DD-RSH-CAM run on tetragonal Ag3InGa2Se6 (space group I-4, tetragonal), vacancy on the selenium sublattice (V_Se), 8g (0.23, 0.26, 0.12) finished: (0/2+) thermodynamic transition level above the valence band edge = 0.61 eV, (0/2+) thermodynamic transition level below the conduction band edge = 1.09 eV, (-/0) thermodynamic transition level above the valence band edge = 1.58 eV, (-/0) thermodynamic transition level below the conduction band edge = 0.12 eV
PBE0 run on alpha-Al2O3 (space group R-3c), Ca on Al's site next to Ti on Al's site finished: (+/2+) thermodynamic transition level above the valence band edge = 0.70 eV, (0/+) thermodynamic transition level above the valence band edge = 1.05 eV, (-/0) thermodynamic transition level above the valence band edge = 4.99 eV, (2-/-) thermodynamic transition level above the valence band edge = 7.12 eV